Q: What does DFT-r2SCAN give for Cs2MgSnP2 in P-4m2?
A: The volume of the conventional unit cell is 262.0 Å³, the number of atoms in the cell is 6 and the volume per atom is 43.67 Å³.